First-principles data

r²SCAN run on Ca1 O6 Pd1 Se1 (P312), at 300 K finished: frequency below which heat is carried (50%) = 96 cm-1, frequency below which heat is carried (90%) = 189 cm-1
r²SCAN run on B4 Mg1 Pt12 (Im-3) finished: calculated band gap with spin-orbit coupling = 0.00 eV
r²SCAN+rVV10 run on Cs2 Ge1 Te4 (Pnma) finished: gap slope with pressure = -81.7 meV/GPa, calculated gap slope with log volume = 1.35 eV, calculated least direct gap slope with log volume = 1.17 eV, hydrostatic bulk modulus = 16.6 GPa
r²SCAN run on Al3 Ni4 Sc1 (R-3m) finished: plasma frequency = 5.05 eV, rms Fermi velocity = 5.30 ×10⁵ m/s, resistivity times mean free path = 10.7 ×10⁻¹⁶ Ω m², lowest plasma frequency = 4.72 eV, highest plasma frequency = 5.21 eV, resistivity times mean free path along best axis = 10.2 ×10⁻¹⁶ Ω m²